Simulation summary

* GaBiSrO5 (No. 15), holes: HSE06 + SOC thermopower at 900 K for a doping level of 1e+18 cm⁻³ 801 μV K⁻¹, thermopower at 900 K for a doping level of 1e+19 cm⁻³ 603 μV K⁻¹, thermopower at 900 K for a doping level of 1e+20 cm⁻³ 405 μV K⁻¹, thermopower at 900 K for a doping level of 1e+21 cm⁻³ 211 μV K⁻¹
* Sn (elemental tin) (No. 221): r2SCAN meta-GGA density ρ 6.91 g/cm3, atomisation energy per atom 3.12 eV per atom, N(E_F) 0.545 per eV per atom [observed: Sn (I41/amd): cohesive energy = 3.12 eV per atom (heats of formation); Sn (white tin, I41/amd): density = 7.29 g/cm³ (288 K)]
* Mg(NO3)2 (magnesium dinitrate) (No. 164): r2SCAN+rVV10 number of electrons in occupied 2p states per N atom 1.8, mean energy of the filled nitrogen 2p states measured from the valence band edge -8.42 eV, number of electrons in occupied 2p states per O atom 4.6, mean energy of the filled oxygen 2p states measured from the valence band edge -3.70 eV
* Tl3NpBr6 (P21/c): r2SCAN+U magnetic moment per atom 0.40 Bohr magnetons per atom